First-principles data

Crystal  Space group  Functional  Result
Br4CdNa2  Cmmm  SevenNet-l3i5 (machine-learned potential)  lowest optical phonon at the zone centre (negative if imaginary) 46.00 cm⁻¹
Br6GaNaSn2  R3  r2SCAN+rVV10  distance to the next valence band 0.34 eV
ZrTaN3  Pnma  HSE  calculated least direct gap 0.47 eV; calculated band gap with spin-orbit coupling 0.48 eV; calculated least direct gap with spin-orbit coupling 0.48 eV
As5SnTa4  Pmm2  r2SCAN+rVV10  volume 18 Å³ per atom